First-principles data

HSE06 run on InSn in P-6m2 finished: unit cell volume (2 atoms) = 54.16 Å³
r2SCANh run on Au5Li3Na8O8 in Amm2 finished: unit cell volume = 769.9 Å³, number of atoms in the cell = 48
r2SCAN run on NaMnO2 in Pmmn finished: unit cell volume (8 atoms) = 85.60 Å³
r2SCAN run on CuPPtSe2 in Cmc21 finished: unit cell volume = 370.4 Å³, number of formula units Z = 4